Calculations on a two-dimensional crystal of Po2Bi2S (two layers, parallel, Po over S) with PBEsol+D3 yield an electron affinity (EA) of 4.49 eV.